{"compound": "Al2BeS4", "space_group": "Pnma, orthorhombic", "method": "r2SCANh", "volume of the conventional unit cell (28 atoms) [Å³]": 527.0}
{"compound": "ordered SnS0.5Te0.5", "space_group": "Cm, monoclinic", "method": "PET-OMat-S (machine-learned potential)", "volume of the conventional unit cell (8 atoms) [Å³]": 232.9}
{"compound": "HfV2InC", "space_group": "P4/mmm", "method": "r2SCAN", "volume of the conventional unit cell (5 atoms) [Å³]": 74.55}
{"compound": "NbYO4", "space_group": "P2_1, monoclinic", "method": "PBEsol", "volume of the conventional unit cell [Å³]": 141.2, "number of formula units Z": 2}
{"compound": "Al4CuLiNaSi2", "space_group": "I4mm, tetragonal", "method": "r2SCAN", "volume of the conventional unit cell (18 atoms) [Å³]": 324.2}
{"compound": "Al5In3P2N2Sb4", "space_group": "Cm", "method": "PBE", "volume of the conventional unit cell [Å³]": 763.1, "number of formula units Z": 2}
{"compound": "Pd8Ca2As", "space_group": "Amm2, orthorhombic", "method": "r2SCAN", "volume of the conventional unit cell [Å³]": 403.9, "number of formula units Z": 2}
{"compound": "rutile TiO2", "space_group": "P42/mnm", "method": "r2SCAN", "volume of the conventional unit cell [Å³]": 62.70, "number of atoms in the cell": 6}